Formula  Symmetry  Functional  Remark  Result
monoclinic As₂CsTe₇V  C2  GGA-PBE  another spin order may be lower  total spin moment 2.00 μB per formula unit
rhombohedral LiN₂V  R3̄m  r²SCAN+rVV10  -  magnetic moment 0.00 μB per formula unit
trigonal CrN₅NbW₃  P3m1  GGA-PBE  another spin order may be lower  net moment 0.70 μB per formula unit
cubic Fe₅GeO₈  F4̄3m  r²SCAN  -  net magnetic moment 12.00 μB/formula unit
orthorhombic Ba₃InP₃  Pnma  r²SCAN  -  total spin moment 0.00 μB per formula unit
spinel cadmium aluminate  -  r²SCAN+rVV10  -  magnetic moment per formula unit 0.00 μB
TeO2  P-421m  r²SCAN+D4  -  magnetic moment 0.00 μB/formula unit
trigonal Cl₆CoCsNi  P312  r²SCAN+U+rVV10  -  net magnetic moment per formula unit 2.00 μB